Simulation summary

At the MACE-MPA-0 (machine-learned potential) level, AlGaSc2Se6 (R3, #146) shows a unit cell volume (hexagonal axes) of 709.4 Å³ and a number of formula units Z of 3. According to HSE, VW (Cmmm, #65) has a unit cell volume (4 atoms) of 57.91 Å³. According to r2SCAN+D3(BJ), MgO2Sn (P4mm, #99) has a volume of the conventional unit cell (4 atoms) of 69.13 Å³ and a volume per atom of 17.28 Å³. According to GGA-PBEsol, zinc-blende indium(III) nitride has a unit cell volume (Z = 4) of 124.2 Å³.